Simulation summary

HSE06 run on LaMoN3 in R3c finished: calculated energy band gap = 1.98 eV
HISS run on Al8CaCdO14 in C2 finished: calculated energy band gap = 6.20 eV
WC run on CaO6PbSrZr in R3 finished: calculated energy band gap = 2.50 eV
WC run on ZrSnS2Se2, sheet, -1% biaxial strain in its plane finished: calculated energy band gap = 0.00 eV
r2SCAN run on Cs3TlPb2(CO3)2AtF3 in P-6m2 finished: calculated energy band gap = 2.90 eV
rev-vdW-DF2 run on BaN in C2/m finished: calculated energy band gap = 0.00 eV
OFR2 run on Pd3Si4Y2Zn in P-4m2 finished: calculated energy band gap = 0.00 eV
r2SCAN+rVV10 run on Al2SeSi in I-42d finished: calculated energy band gap = 1.40 eV